Simulation summary

Calculations on Ca1 Co2 P2 (#139) with GGA-PBEsol yield a conventional cell volume (Z = 2) of 136.0 Å³.
With r²SCAN, we obtain for YPd4Cu2Si (R-3m) a unit cell volume (hexagonal axes) of 365.3 Å³ and a number of atoms in the cell of 24.
Calculations on La1 Ru2 Si1 (#63) with r²SCAN yield a unit cell volume (16 atoms) of 304.2 Å³.
Calculations on S2 Sb4 Se3 Te1 (#6) with PET-MAD-S 1.6+D3(BJ) (machine-learned potential) yield a volume of the unit cell of 273.4 Å³ and a number of formula units Z of 1.
With r²SCAN, we obtain for InGa3BAs5 (R3m) a conventional cell volume (hexagonal axes) of 662.4 Å³ and a number of atoms in the cell of 30.
With r2SCANh, we obtain for Al1 Ca1 O6 Ta2 (#47) a unit-cell volume (40 atoms) of 454.0 Å³.
With DFT-LDA, we obtain for omega-Hf (remark: doubtful) a cell volume V of 61.89 Å³ and a number of atoms in the cell of 3.
With GGA-PBEsol, we obtain for KEuSiS4 (P21) a unit cell volume of 344.7 Å³ and a number of atoms in the cell of 14.